Q: What does PBEsol give for PtNi in R-3m?
A: The conventional cell volume (hexagonal axes) is 77.86 Å³ and the number of atoms in the cell is 6.